DFT results

NiTa5 (C2/m) / HSE / volume of the conventional unit cell: 202.7 Å³ / number of formula units Z: 2
Y-123 (yttrium barium copper oxide) / r2SCAN0 / volume of the conventional unit cell (Z = 1): 171.2 Å³ / volume per atom: 13.17 Å³
dhcp Co (P63/mmc) / PET-OMat-S (machine-learned potential) / volume of the conventional unit cell: 43.39 Å³ / number of atoms in the cell: 4 / volume per atom: 10.85 Å³
hexagonal molybdenum phosphide / PET-MAD-S 1.6 (machine-learned potential) / volume of the conventional unit cell: 28.84 Å³ / number of formula units Z: 1
In3La (Pm-3m) / rSCAN / volume of the conventional unit cell: 107.8 Å³ / number of formula units Z: 1 / volume per atom: 26.95 Å³
Ca2Cs2Cl5Br (Cmmm) / rev-vdW-DF2 / volume of the conventional unit cell (20 atoms): 648.0 Å³
Cr5Se8 (C2/m) / r²SCAN / volume of the conventional unit cell (Z = 2): 596.7 Å³
indium phosphide (InP) / PBE+D3(BJ) / volume of the conventional unit cell: 205.9 Å³ / number of formula units Z: 4
Ba3Ti3O6(BO3)2 (P-62m) / r2SCAN+rVV10 / volume of the conventional unit cell: 253.6 Å³ / number of atoms in the cell: 20
HgZn2SeTe2 (Imm2) / r²SCAN / volume of the conventional unit cell: 344.8 Å³ / number of formula units Z: 2
Al3Be4Cu3Ca2 (Cmmm) / r²SCAN / volume of the conventional unit cell: 351.6 Å³ / number of atoms in the cell: 24
Al3InP2As2 (I212121) / GGA-PBEsol / volume of the conventional unit cell (32 atoms): 729.1 Å³ / volume per atom: 22.79 Å³